First-principles data

r2SCAN with HSE06's opening gives a-SiO2/largely crystalline HfO2 with a dipole layer of mixed oxide, 75% Dy plus 25% Sr (remark: a learned potential made the glass; 4f levels left out) a computed slab band gap of 4.885 eV.